DFT results

According to PBEsol, MoNb2CN2 [P3m1] has a cell volume V (6 atoms) of 62.87 Å³.